{"formula": "BaTaF7", "sg": "#205", "case": "native F interstitial", "xc": "r2SCAN with HSE06 band edges", "(+/0) defect level above the top of the valence band [eV]": 1.87, "(+/0) defect level below the bottom of the conduction band [eV]": 6.19, "(0/−) defect level above the top of the valence band [eV]": 2.53, "(0/−) defect level below the bottom of the conduction band [eV]": 5.53}
{"formula": "amorphous Al0.5N0.5", "case": "interstitial Ag, mean over sites", "xc": "r2SCAN", "remark": "the same calculation in HSE06 failed its lab check in oxides; a learned potential made the glass", "(2+/+) defect level above the top of the valence band [eV]": -0.30, "(+/0) defect level above the top of the valence band [eV]": 2.24, "(0/−) defect level above the top of the valence band [eV]": 2.20, "(+/−) defect level above the top of the valence band [eV]": 2.22}
{"formula": "Mg2Si2As3P", "sg": "#5", "case": "Al-on-Si substitution", "xc": "HSE06", "(0/−) defect level above the top of the valence band [eV]": 0.04, "(0/−) defect level below the bottom of the conduction band [eV]": 1.79}
{"formula": "Mg2HgZnS4", "sg": "I-42m", "case": "S vacancy", "xc": "HSE06", "remark": "further charges may be stable", "(2+/0) defect level above the top of the valence band [eV]": 1.43, "(2+/0) defect level below the bottom of the conduction band [eV]": 1.36}